SrCrTeO6 (P-31c) | DFT-r2SCAN | formation energy: -2.1 eV per atom